First-principles data

formula	space group	system	theory	remark	result
a-Ge3N4–GaN(0001) interface	-	-	r²SCAN with HSE06 band edges	doubtful; this method missed its lab check	ΔEv (GaN relative to Ge3N4) -0.55 eV
amorphous Si72Mg28 oxynitride with 21% N	-	-	HSE	a learned potential made the glass	calculated energy gap including band tails 4.756 eV
LaNiO3	R-3c	double counting: following, bands: r2scan, kelvin: 600	r²SCAN+DMFT at 600 K	-	smaller of the magnetic-ion shares of the valence and conduction band edge states in DMFT, taken as 0 when no gap exists or a wide band sets it 0.00 %
α-KDyW2O8	-	-	HSE	4f levels left out	calculated bandgap energy 5.18 eV